DFT results

BaPtH6 in R-3m; DFT (r2SCAN); density ρ: 5.88 g/cm3; cohesive energy per atom: 3.27 eV/atom